Simulation summary

Calculations on K3VO(CO3)(O2)2 [Cm] with r2SCAN yield a field gradient Vzz (V) of 4.92 ×10²¹ V/m², a field gradient's asymmetry (V) of 0.53, a quadrupole coupling size (V) of 6.19 MHz, a highest NQR line (V) of 1.29 MHz, a field gradient Vzz (C) of 2.88 ×10²¹ V/m² and a field gradient's asymmetry (C) of 0.41.
With r2SCAN+rVV10, we obtain for Tl₅AtBr₈ [I-4] a field gradient Vzz (At) of -366 ×10²¹ V/m² and a field gradient's asymmetry (At) of 0.00.